Task: estimate the r2SCAN+SOC result for ZrRuCoGa in F-43m, no. 216.
Answer: DOS within ~0.4 eV of E_F 0.206 states/eV per atom

Task: estimate the r2SCAN meta-GGA result for LaAu2Al in Pnma.
Answer: CIELAB lightness L* 80, a* value -2, CIE b* 4 and chroma (C*_ab) 5

Task: estimate the r2SCAN+rVV10 result for Sr₂CaAgN in P4/mmm, no. 123.
Answer: Im ε_inter at ħω = 0.5 eV 33, Im ε_inter at ħω = 0.75 eV 9.0, Im ε_inter at ħω = 1 eV 4.6, Im ε_inter at ħω = 1.25 eV 3.0, Im ε_inter at ħω = 1.5 eV 2.5 and Im ε_inter at ħω = 2 eV 3.8

Q: What does r2SCAN+SOC give for Ag₂SiSe₃ in P2₁/c, no. 14 (remark: The undoped crystal's own electrons and holes change the coefficient by 10 μV/K or more up to 10¹⁸ per cm³ at 900 K, and the second set's often at heavier doping and lower temperature too. Those values hang on the gap, and on giving electrons and holes the same relaxation time. r2SCAN usually makes a gap too narrow. HSE06 gives these bands a gap of 1.68 eV)?
A: The σ/τ in the direction of maximum conductivity at zero doping and T = 900 K is 0.0095 ×10¹⁸ per Ω m s, the σ/τ (no doping, second principal direction, T = 900 K) is 0.0078 ×10¹⁸ per Ω m s and the undoped electrical conductivity over relaxation time along the third principal axis at 900 K is 0.0076 ×10¹⁸ per Ω m s.

Q: What does r2SCAN+U give for BaCo₂V₂O₈ in R-3, no. 148?
A: The elastic stiffness constant C15 is 4.7 GPa.

Q: What does HSE06 hybrid DFT give for the Na–Ti complex (Na_Mg–Ti_Mg) in MgO?
A: The total spin moment for q = +1 is 0 μB, the total spin moment for q = 0 is 1 μB and the total spin moment for q = -1 is 2 μB.

Task: estimate the DFT (PBEsol) result for Sn3Si5GeC3 in Cm (-1.5% biaxial strain in the (001) plane) (remark: without LO-TO splitting).
Answer: highest optical phonon frequency at Γ 716 cm⁻¹

Q: What does HSE06 hybrid DFT give for B₅Al₃PSb₇ in Pmm2, no. 25 (remark: doubtful)?
A: The calculated E_g is 0.36 eV.

Q: What does SevenNet-l3i5 (machine-learned potential) give for TiFe5 in F-43m?
A: The G_H is 57.01 GPa, the Young's modulus E in the Hill approximation is 148.2 GPa, the elastic tensor component C11 is 179.6 GPa, the elastic tensor component C12 is 94.66 GPa, the elastic tensor component C44 is 69.46 GPa and the VRH Poisson's ratio is 0.299.

Task: estimate the r2SCAN+rVV10 result for LiAgCaBr4 in Imma.
Answer: electron band mass 0.36 m_e

Task: estimate the DFT (PBEsol) result for Tl₂Se in P-3m1, no. 164 (on the lattice of In2Se).
Answer: DOS within ~0.2 eV of E_F 0.230 states/eV per atom

Task: estimate the r2SCAN+rVV10 result for Ba₂CaSb₂ in Ibam, no. 72.
Answer: elastic stiffness constant C44 12.5 GPa, elastic stiffness constant C55 16.6 GPa and elastic stiffness constant C66 10.7 GPa

Task: estimate the r2SCAN meta-GGA result for a neutral vacant Pd site (Va_Pd) in Y₃Pd₄ in R-3, no. 148 (site 3a at 0 0 0, Pd-rich).
Answer: unrelaxed defect formation energy 1.66 eV and variation of the total magnetic moment 0.0 μB

Task: estimate the r2SCAN+U result for FrZnNiF₆ in Imma, no. 74.
Answer: distance to the convex hull 1 meV per atom, density ρ 5.65 g cm⁻³ and SOC-corrected formation energy -2.445 eV atom⁻¹

Q: What does r2SCAN shifted to the HSE06 gap give for NaCaVO₄ in Cmcm, no. 63?
A: The refractive index at 589 nm for light polarized along a is 1.85, the index of refraction along b at a wavelength of 589 nm is 1.90 and the index of refraction along c at a wavelength of 589 nm is 1.89.

Q: What does r2SCAN meta-GGA give for MoRu₃ in Pmmn, no. 59?
A: The ρλ along the worst axis is 11.9 ×10⁻¹⁶ Ω m².